Simulation summary

According to r2SCAN+U, barium tantalum vanadium oxide (Ba₂TaVO₆) (space group I4/mmm) has a spacing between the uppermost valence band and the next one of like spin of 0.00 eV. According to DFT-r2SCAN, barium cobalt nitride (Ba₂CoN₂) (space group C2/m) has a spacing between the uppermost valence band and the next one of like spin of 0.38 eV.